At the r2SCAN+rVV10 level, SnIn2HgP4 in I-42m shows a cell volume of 404.8 Å³ and a number of atoms in the cell of 16.

At the r2SCAN+rVV10 level, UBa2Tl2Se6 in C2/m shows a volume of the conventional unit cell of 761.0 Å³ and a number of atoms in the cell of 22.

At the r2SCAN+D4 level, BiSr2KO5 in Immm shows a unit cell volume (18 atoms) of 303.7 Å³.

According to HISS, Ti2Rh4Ni2B in I4/mmm has a unit-cell volume of 221.7 Å³ and a number of formula units Z of 2.

According to r2SCAN, ordered K1.5Na0.5SnO3 in C2/m has a unit cell volume (24 atoms) of 339.4 Å³.

According to SevenNet-l3i5 (machine-learned potential), HfTiSnO6 in P312 has a volume of the conventional unit cell (Z = 1) of 105.9 Å³.

According to r2SCAN+rVV10, VNb4Rb5O15 in Pm has a unit cell volume (25 atoms) of 383.2 Å³.

At the LDA level, Pb4Ge3Sn in P3m1 shows a volume of the unit cell of 253.7 Å³ and a number of formula units Z of 1.

At the HSE06 level, Ni8CoFe3 in Cmmm shows a cell volume of 268.9 Å³, a number of formula units Z of 2 and a volume per atom of 11.21 Å³.

According to optB88-vdW, In2La in Imma has a unit-cell volume (Z = 4) of 348.4 Å³.

At the PBE level, rock-salt AgCl in Fm-3m shows a unit cell volume (Z = 4) of 176.7 Å³ and a volume per atom of 22.09 Å³.

According to PBEsol, Ge2SiC in P3m1 has a unit-cell volume of 65.14 Å³, a number of formula units Z of 1 and a volume per atom of 16.28 Å³.

According to LDA, ordered Hf0.5Ti0.5O2 in P-42_1m has a conventional cell volume (12 atoms) of 133.1 Å³ and a volume per atom of 11.09 Å³.

At the rVV10 level, MoHfS2Te2 in P-6m2 shows a unit cell volume (Z = 1) of 145.9 Å³.

According to r2SCAN, CsInF4·2H2O in C2/c has a cell volume of 644.6 Å³, a number of formula units Z of 4 and a volume per atom of 13.43 Å³.

At the PBEsol level, Heusler InAu2Sc shows a unit cell volume (Z = 4) of 298.9 Å³.

At the EAM (force field) level, Mo4TaNi in Cmmm shows a unit cell volume (Z = 2) of 184.9 Å³.

According to MS-B86bl, HgAuHf4C2 in P-6m2 has a volume of the unit cell (Z = 1) of 133.0 Å³.

At the PBE level, Pd2BiLiO4 in P4/nmm shows a volume of the unit cell (Z = 2) of 215.4 Å³ and a volume per atom of 13.46 Å³.

According to r2SCAN+U+rVV10, Mn2HgCs3Cl9 in R-3m has a volume of the unit cell (hexagonal axes) of 1265 Å³ and a number of formula units Z of 3.

According to PET-OMat-S (machine-learned potential), CuScSSe in C2/m has a unit cell volume of 316.2 Å³ and a number of atoms in the cell of 16.

At the HSE06 level, Sc2Ba2O5 in Ima2 shows a cell volume V of 584.3 Å³, a number of formula units Z of 4 and a volume per atom of 16.23 Å³.

At the r2SCAN level, InLa3C in Pm-3m shows a cell volume (5 atoms) of 144.8 Å³.

At the r2SCAN level, Ca3Cu2Sn3 in Cmcm shows a conventional cell volume of 770.2 Å³, a number of formula units Z of 4 and a volume per atom of 24.07 Å³.

At the MACE-MPA-0 (machine-learned potential) level, LiHg2GaTe4 in I-4 shows a volume of the conventional unit cell of 540.8 Å³ and a number of atoms in the cell of 16.

According to SOGGA, Cu3AsS4 in P-43m has a unit cell volume of 141.0 Å³ and a number of formula units Z of 1.

According to r2SCAN, Nb3Se3S in P6_3/m has a cell volume of 293.0 Å³, a number of atoms in the cell of 14 and a volume per atom of 20.93 Å³.

At the r2SCANh level, Nb2Mn4O9 in P-3c1 shows a unit cell volume of 346.2 Å³, a number of formula units Z of 2 and a volume per atom of 11.54 Å³.

At the PET-OMAD-S (machine-learned potential) level, ordered Cd0.5Zn0.5WO4 in P2 shows a cell volume of 141.0 Å³ and a number of atoms in the cell of 12.

According to r2SCAN, Y6Te2S in P2_1/c has a volume of the unit cell (18 atoms) of 509.6 Å³ and a volume per atom of 28.31 Å³.

According to HISS+SOC, Ni3ZnY2 in R-3m has a cell volume (hexagonal axes, 18 atoms) of 289.9 Å³.

According to revPBE, γ′-Ni4N has a unit cell volume of 53.13 Å³ and a number of formula units Z of 1.